Simulation summary

With r²SCAN, we obtain for hexagonal Mn6PbSn (space group P-6m2, hexagonal) a compression modulus of 67 GPa.